Simulation summary

- Cd2Sn3O8 in C2/m, No. 12: SevenNet-0 (machine-learned potential) cell volume V 369.9 Å³, number of atoms in the cell 26
- Hf3Zr3PtLi in R3, No. 146: r2SCAN unit-cell volume (hexagonal axes, 24 atoms) 490.0 Å³, volume per atom 20.42 Å³
- YScV2O8 in I-4, No. 82: r2SCAN volume of the unit cell (Z = 2) 266.5 Å³
- half-Heusler HfPdSn in F-43m, No. 216: PET-OMat (a learned potential that was trained on PBE), at its own relaxed structure and not DFT's unit cell volume 257.3 Å³, number of formula units Z 4, volume per atom 21.44 Å³